We ran r2SCAN+U on Li2Ni3O5 (C2/m) (remark: the magnetic order is undecided) and found that its magnetic moment is 0.4 μ_B/atom.
We ran DFT (r2SCAN) on InWN2 (P-6m2) and found that its magnetic moment is 0.0 μ_B/atom.